Computed values

According to r2SCAN+rVV10, AgBr(100) [Fm-3m]/PbS(100) [Fm-3m] has a work of separation of 0.768 J/m², a shortest distance across of 2.61 Å and an interface dipole of 1.04 eV.

At the HSE06+SOC level, holes in HfCa$_{6}$S$_{8}$ [Fm-3m, #225] shows a Seebeck coefficient at 300 K (doping 1e+18 per cm³) of 563 μV/K, a Seebeck coefficient at 300 K (doping 1e+19 per cm³) of 366 μV/K, a Seebeck coefficient at 300 K (doping 1e+20 per cm³) of 182 μV/K and a Seebeck coefficient at 300 K (doping 1e+21 per cm³) of 70 μV/K.

According to r²SCAN, Al$_{6}$Au$_{3}$Y$_{2}$ [P-62m, #189] has a mean Bader charge (Y) of 1.79 e and a mean Bader charge (Al) of 1.11 e.

At the GGA-PBEsol level, a neutral Mg-on-La antisite in MgLaNO [Pca21] (32-atom cell) (remark: doubtful) shows a net spin moment of the cell of 0.078 μB and a largest spin moment on one atom of 0.115 μB.

According to r²SCAN, BaScBS4 [P21/m] has a computed least direct gap of 1.87 eV.

According to r2SCAN+rVV10, Cu$_{2}$Sb$_{2}$Se$_{5}$ [C2/m, #12] has a formation energy of -0.17 eV per atom.

According to r2SCAN+rVV10, C$_{9}$H$_{12}$N$_{2}$O [P2$_{1}$, #4] has an energy above hull of 115 meV/atom, a cohesive energy of 4.77 eV/atom and a density of 1.37 g/cm³.

At the PBEsol+DMFT level, Cr$_{2}$FeSrO$_{8}$ [P-3m1, #164] (+2% uniaxial strain along [11-20]) shows a largest lasting moment of a d shell in the paramagnet of 4.581 μB and a largest instantaneous moment of a d shell of 4.630 μB.

At the r2SCAN+SOC level, electrons in LiSbS$_{2}$ [C2/c, #15] (remark: The undoped crystal's own electrons and holes change the coefficient by 10 μV/K or more up to 10¹⁸ per cm³ at 600 K and up to 10¹⁹ at 900 K, and the second set's often at heavier doping and lower temperature too. Those values hang on the gap, and on giving electrons and holes the same relaxation time. r2SCAN usually makes a gap too narrow. HSE06 gives these bands a gap of 0.92 eV) shows a Seebeck coefficient at 300 K (doping 1e+18 per cm³) of -530 μV/K, a Seebeck coefficient at 300 K (doping 1e+19 per cm³) of -334 μV/K, a Seebeck coefficient at 300 K (doping 1e+20 per cm³) of -156 μV/K and a Seebeck coefficient at 300 K (doping 1e+21 per cm³) of -40 μV/K.

According to r²SCAN, AgCu$_{2}$CaAs$_{2}$ [P-3m1, #164] has a reflectance (450 nm) of 39 %, a reflectance (550 nm) of 35 %, a reflectance (633 nm) of 31 % and a reflectance (650 nm) of 31 %.

According to r2SCAN+U, Ni$_{3}$Se$_{4}$O$_{10}$Cl$_{2}$ [C2/m, #12] has a highest phonon frequency of 908 cm-1, a highest longitudinal phonon frequency at gamma of 905 cm-1, a mean phonon frequency of 331 cm-1, a Debye temperature of the mean phonon frequency of 635 K, a widest phonon gap of 69 cm-1 and a zero point energy of 61.5 meV/atom.

At the r²SCAN level, CaPdVO5 [P-1] shows an energy above hull of 82 meV/atom, a cohesive energy of 5.28 eV/atom and a density of 4.53 g/cm³.

According to GGA-PBEsol, α-Cr$_{2}$Ti has a bulk modulus of 215 GPa. Experiment gives Cr2Ti (C14, P63/mmc) a bulk modulus of 159 GPa.

According to DFT-LDA, the (0001) surface plane of Ni$_{3}$Nb [P6$_{3}$/mmc, #194] (8.5 Å film) has a density of states within about 0.2 eV of the Fermi level of 0.698 states/eV per atom.

According to r²SCAN, Be$_{2}$Ru [P6$_{3}$/mmc, #194] has a nearest neighbours (Be–Be) of 2.13 Å and a nearest neighbours (Ru–Be) of 2.51 Å.

According to r²SCAN, La2Rh3PdAs4 [P-4m2] has a bulk modulus of 134 GPa.

According to DFT-LDA, Au7Pt [Fm-3m] has a computed band gap of 0.00 eV.

At the r2SCAN+rVV10 level, Mn3 Mo1 Nb1 P5 [P2₁/m] (remark: the magnetic order is undecided) shows a largest atomic moment of 3.19 μB, a magnetisation of 0.00 T, a size of the spin polarisation at Fermi level of 0.00 % and a lead of parallel spins over the best other order of -40 meV per magnetic atom.

At the DSH level, IrKTe$_{2}$ [P6$_{3}$/mmc, #194] shows a computed smallest direct gap of 1.633 eV.

According to r²SCAN, SrHf2CoP4 [C2/m] has a density of 6.68 g/cm³, an energy above competing phases of 122 meV/atom, a cohesive energy of 5.17 eV/atom and a states at Fermi level of 0.40 per eV per atom.

At the r²SCAN level, sodalite-type Al$_{6}$Ca$_{4}$O$_{13}$ shows a bulk over shear modulus of 2.86, a longitudinal sound speed of 7.56 km/s, a transverse sound speed of 3.69 km/s, a mean sound speed of 4.15 km/s, a Debye temperature of 503 K and a minimum lattice thermal conductivity of 1.4 W/(m K).

According to r2SCAN+rVV10, (C$_{6}$H$_{4}$O$_{2}$)(C$_{6}$I$_{2}$F$_{4}$) [P-1, #2] has a bulk over shear modulus of 2.39, a longitudinal sound speed of 2.70 km/s, a transverse sound speed of 1.40 km/s, a mean sound speed of 1.56 km/s, a Debye temperature of 196 K and a minimum lattice thermal conductivity of 0.54 W/(m K).

According to r2SCAN+rVV10, Bi$_{2}$SnGa$_{2}$ [I4/mmm, #139] has an interband ε2 (3 eV) of 13 and an interband ε2 (5 eV) of 2.7.

At the r²SCAN level, Al$_{4}$Y$_{3}$Ge$_{2}$ [P-62m, #189] shows an elastic constant (C11) of 136 GPa, an elastic constant (C12) of 58.1 GPa, an elastic constant (C13) of 55.2 GPa, an elastic constant (C33) of 145 GPa and an elastic constant (C44) of 66.9 GPa.

According to r²SCAN, Li$_{2}$PtO$_{6}$H$_{6}$ [P2$_{1}$/c, #14] has an electron mass (along b) of 1.1 m_e and an electron mass (along a) of 1.6 m_e.

At the r²SCAN level, the (112) surface plane of NiSc$_{3}$C$_{4}$ [Immm, #71] (no spin) shows a work function of 3.38 eV.

According to PET-MAD-S 1.6 (machine-learned potential), MoCrTa$_{4}$Ti$_{4}$ [P-1, #2] has a lowest optical phonon at the zone centre (negative if imaginary) of 82.55 cm⁻¹.

According to r2SCAN+SOC, ordered W$_{0.75}$Mo$_{0.25}$S$_{2}$ [P-6m2, #187] (remark: The undoped crystal's own electrons and holes change the coefficient by 10 μV/K or more up to 10¹⁸ per cm³ at 900 K, and the second set's often at heavier doping and lower temperature too. Those values hang on the gap, and on giving electrons and holes the same relaxation time. r2SCAN usually makes a gap too narrow. HSE06 gives these bands a gap of 1.29 eV) has a undoped Seebeck coefficient with scattering by density of states (600 K) of 354 μV/K and a undoped Seebeck coefficient with scattering by density of states (900 K) of 333 μV/K.

According to r²SCAN, CaSiP2 [I-42d] has a field gradient Vzz (P) of 5.31 ×10²¹ V/m² and a field gradient's asymmetry (P) of 0.58.

At the r²SCAN level, IrCoTa [C2/m, #12] shows a field gradient Vzz (Ta) of 4.15 ×10²¹ V/m², a quadrupole coupling size (Ta) of 318 MHz and a highest NQR line (Ta) of 68.2 MHz.

At the r2SCAN with HSE06 band edges level, Cl at the O position (Cl$_{\mathrm{O}}$) in Sr$_{2}$GeO$_{4}$ [Pna2$_{1}$, #33] (site 4a at 0.14 0.33 0.61) shows a transition level above valence band (+1/-1) of 4.10 eV and a transition level below conduction band (+1/-1) of 1.37 eV.

At the HSE level, O vacancy in BaSn2O3 [C2/c] (site 4e at 0 0.63 0.25) (remark: further charges may be stable) shows a transition level above valence band (+2/+1) of 0.28 eV, a transition level below conduction band (+2/+1) of 1.44 eV, a transition level above valence band (+1/0) of 0.59 eV and a transition level below conduction band (+1/0) of 1.14 eV.